Computed values

Crystal	Symmetry	Functional	Volume [Å³/atom]
ordered Ni₅Sn₀.₅Ge₀.₅	C2/m	GGA-PBEsol	11
BiSn₃Se₆	P2₁/m	r²SCAN+rVV10	28